Formula	Space group	Theory	Result
Cl₆NpPbRb	P3̄1c, #163	r2SCAN+U	V_zz(Rb) 0.26 ×10²¹ V/m²; asymmetry parameter of the electric field gradient at Rb 0.00; magnitude of e²qQ/h at the Rb site 0.850 MHz; highest ν_NQR(Rb) 0.425 MHz; V_zz(Pb) 2.92 ×10²¹ V/m²; asymmetry parameter of the electric field gradient at Pb 0.00
AgInIrMg	P4̄3m, #215	MACE-MPA-0 (machine-learned potential)	atomic volume 17 Å³/atom
CeZnSiH	P3m1	r2SCAN meta-GGA	magnetic moment at the Ce site 0.92 μB
ordered Cd₀.₇₅Zn₀.₂₅Te	Pmm2, #25	DD-RSH-CAM	computed electronic band gap 1.8 eV
B₄Ba₂Ir₅	Fmmm, #69	r2SCAN meta-GGA	interband imaginary permittivity ε″ at 3 eV 11; interband imaginary permittivity ε″ at 5 eV 8.9
LaScPd5Si2	P4/mmm	r2SCAN meta-GGA	magnitude of e²qQ/h at the Sc site 5.38 MHz; highest ν_NQR(Sc) 1.15 MHz; V_zz(Si) 0.14 ×10²¹ V/m²; asymmetry parameter of the electric field gradient at Si 0.00
PtS₅Ta	Cmcm, #63	r2SCAN+rVV10	interband imaginary permittivity ε″ at 0.5 eV 7.5; interband imaginary permittivity ε″ at 0.75 eV 19; interband imaginary permittivity ε″ at 1 eV 16; interband imaginary permittivity ε″ at 1.25 eV 14; interband imaginary permittivity ε″ at 1.5 eV 13; interband imaginary permittivity ε″ at 2 eV 7.6
CrNiTa	Amm2, #38	r2SCAN with spin–orbit coupling	MAE density 0.63 MJ/m³; magnetocrystalline energy 0.16 meV per magnetic atom; spin magnetization 0.17 T
C₁₄H₂₄LiP	P1̄, #2	r2SCAN+rVV10	C 2p PDOS per atom integrated over occupied states 3.3; normalized first moment of the occupied C 2p projected density of states about the VBM -4.92 eV; P 3p PDOS per atom integrated over occupied states 2.6; normalized first moment of the occupied P 3p projected density of states about the VBM -5.91 eV; H 1s PDOS per atom integrated over occupied states 0.6; normalized first moment of the occupied H 1s projected density of states about the VBM -5.24 eV
Ni2IrZn	Cmmm	r2SCAN meta-GGA	Ni 3d PDOS per atom integrated over occupied states 8.9; occupied Ni 3d band center relative to the Fermi level -1.90 eV; Ir 5d PDOS per atom integrated over occupied states 8.1; occupied Ir 5d band center relative to the Fermi level -3.45 eV; Zn 3d PDOS per atom integrated over occupied states 10; occupied Zn 3d band center relative to the Fermi level -7.54 eV
CoNa₄O₄	P1̄, #2	r2SCAN+U	C11 104 GPa; C12 36.6 GPa; C13 37.6 GPa; C22 101 GPa; C23 40.8 GPa; C33 94.6 GPa
AgAu₃In₂Y₆	I4mm, #107	r2SCAN meta-GGA	D_calc 8.310 g cm⁻³; mean distance to the closest neighbouring atom 3.105 Å; cell parameter a 5.121 Å; lattice parameter c 22.28 Å; average distance between Ag and its 8 nearest neighbours 3.125 Å; average distance between Au and its 8 nearest neighbours 3.114 Å